DFT results

Crystal, Symmetry, Case, Method, Result
MgB2O4, I-4, temperature: 300, r2SCAN meta-GGA, lattice thermal conductivity along c at 300 K by the Boltzmann equation in r2SCAN 7.06 W/(m K)
Mg2HgZn2Se5, C2, "temperature: 300, grain: 20", r2SCAN meta-GGA, lattice thermal conductivity along c at 300 K by the Boltzmann equation in r2SCAN 2.51 W/(m K)
Mg4BeSe5, I-4, temperature: 300, r2SCAN+rVV10, lattice thermal conductivity along c at 300 K by the Boltzmann equation in r2SCAN 15.07 W/(m K); rise in the lattice thermal conductivity in r2SCAN with dispersion forces at 300 K with one isotope of each element 7.2 %
kesterite CuZn2InS4, -, temperature: 300, r2SCAN meta-GGA, lattice thermal conductivity along c at 300 K by the Boltzmann equation in r2SCAN 12.31 W/(m K)
Ba3Sc4O9, R-3, temperature: 300, r2SCAN meta-GGA, lattice thermal conductivity along c at 300 K by the Boltzmann equation in r2SCAN 2.59 W/(m K)